DFT results

With MACE-MPA-0 (machine-learned potential), we obtain for intermetallic MnFeGaBi (Pmn2₁) a volume of the unit cell of 139.0 Å³ and a number of formula units Z of 2.
Calculations on LaSi₂NbO₈ (I4̄m2) with MACE-MPA-0 (machine-learned potential) yield a volume of the unit cell (Z = 2) of 294.0 Å³.
Calculations on CuCo2S4 (Fd-3m) with r²SCAN+rVV10 yield a volume of the unit cell of 828.8 Å³ and a number of formula units Z of 8.
Calculations on the beryllium phosphide Be₃P₂ (Ia3̄) with MACE-MPA-0 (machine-learned potential) yield a volume of the unit cell (Z = 16) of 1054 Å³ and a volume per atom of 13.17 Å³.
With r²SCAN+D3(BJ)-ATM, we obtain for the calcium rhodium gold nitride Ca₂RhAuN (P4/mmm) a volume of the unit cell of 93.33 Å³ and a number of atoms in the cell of 5.
Calculations on the magnesium cadmium oxide Mg₂CdO₃ (P3̄m1) with PET-MAD-S 1.6 (machine-learned potential) yield a volume of the unit cell of 63.24 Å³ and a number of atoms in the cell of 6.
With r²SCAN+U, we obtain for the copper titanium oxide CuTiO₂ (Imma) a volume of the unit cell of 1123 Å³ and a number of formula units Z of 24.
Calculations on intermetallic Zr₆NiGa₂ (P6̄2m) with PBEsol yield a volume of the unit cell of 173.5 Å³ and a number of atoms in the cell of 9.
With PET-MAD-S 1.6 (machine-learned potential), we obtain for Cs₂SH₂Br₄ (I4/mmm) a volume of the unit cell of 588.4 Å³ and a number of atoms in the cell of 18.
With LDA, we obtain for chalcopyrite LiGaTe₂ a volume of the unit cell of 449.8 Å³, a number of formula units Z of 4 and a volume per atom of 28.11 Å³.
With PBE, we obtain for Ni4GeSi (R-3m) a volume of the unit cell (hexagonal axes) of 237.3 Å³ and a number of formula units Z of 3.
Calculations on the sodium yttrium thallium chloride NaYTl₂Cl₆ (R3̄) with PET-OMat-S (machine-learned potential) yield a volume of the unit cell (hexagonal axes, 30 atoms) of 924.7 Å³.
With r²SCAN+rVV10, we obtain for TlBiOSe (P4/nmm) a volume of the unit cell of 181.1 Å³, a number of formula units Z of 2 and a volume per atom of 22.64 Å³.
With PBEsol, we obtain for the cadmium magnesium oxide CdMg₃O₄ (R3̄m) a volume of the unit cell (hexagonal axes) of 246.0 Å³ and a number of formula units Z of 3.
Calculations on Ga₈P₅As₂Sb (R3m) with GFN1-xTB (tight binding) yield a volume of the unit cell (hexagonal axes) of 1132 Å³ and a number of atoms in the cell of 48.
Calculations on MgCN₂ (R3̄m) with MS2 yield a volume of the unit cell (hexagonal axes) of 129.2 Å³ and a number of atoms in the cell of 12.